WC run on Al1 La5 Se8 (space group I4̄), neutral La vacancy (site 2 of 2), relative to the pure elements, supercell of 28 atoms (remark: doubtful: it includes the strain energy of another functional's geometry) finished: E_form = 3.49 eV